Computed values

formula & space group & system & functional & remark & net spin moment [Bohr magnetons per atom] \\
\hline
ScIrCoSn & F-43m, cubic & - & HSE06 & - & 0.27 \\
Cs$_4$NpPu$_3$Se$_8$ & R-3m, rhombohedral & - & r2SCAN+rVV10 & - & 0.00 \\
FrCrS$_2$ & R-3m, rhombohedral & - & r²SCAN & - & 0.75 \\
Mo2NiGa & F-43m & on the lattice of Fe2NiGa & r2SCAN+rVV10 & - & 0.23 \\
Y$_2$Fe$_3$Ir$_2$B$_4$ & Fmmm, orthorhombic & - & r²SCAN & - & 0.00 \\
RuTi2O6 & P312 & on the lattice of TaTi2O6 & HLE17 & - & 0.22 \\
L21 Pd$_2$TiIn & - & - & r2SCAN+D3 & - & 0.00 \\
MgZnTeSe & Pca21 & - & r²SCAN & - & 0.00 \\
Cs3Na2PuBr9 & P-3m1 & - & r2SCAN+rVV10 & - & 0.00 \\
TiSi2O5 & P1 & - & r2SCAN+U & - & 0.05 \\
HfTa$_2$W$_4$ & R-3m, rhombohedral & - & r²SCAN & - & 0.00 \\
Cu$_7$Se$_4$ & I4$_1$/amd, tetragonal & - & r²SCAN & - & 0.00 \\
Ti$_2$MnFeRh$_2$Al$_2$ & P-4m2, tetragonal & - & r²SCAN & - & 0.00 \\
monoclinic Mg$_2$B$_2$O$_5$ & - & - & r²SCAN & - & 0.00 \\
Rb3Pa2UN6 & C2/m & - & r²SCAN & - & 0.08 \\
La2SbO5 & P-1 & - & r2SCAN+rVV10 & - & 0.00 \\
ScCrNbO$_6$ & P-31c, trigonal & - & r2SCAN+U & - & 0.22 \\
LuMoO$_3$ & Pnma, orthorhombic & - & r2SCAN+U & - & 0.00 \\
Rb2MnFeC6N6 & Fm-3m & - & HSE06 & - & 0.06 \\
Ce$_3$Ti$_2$N$_6$ & I4/mmm, tetragonal & - & r²SCAN & - & 0.00 \\
Na2Li2PaS4 & C2/m & - & r²SCAN & - & 0.00 \\
FeCo$_2$Pt$_5$Ni$_2$(110) slab & P4/mmm, tetragonal & film thickness 7.6 Å & HSE06 & doubtful: the cells may be in different spin or electronic states, so their differences needn't come from the stated change & 1.19 \\
ordered V$_2$Sn$_{0.5}$Ge$_{0.5}$C & P-6m2, hexagonal & - & r²SCAN & - & 0.07 \\
SiAsS & P-1, triclinic & - & r2SCAN+rVV10 & - & 0.00 \\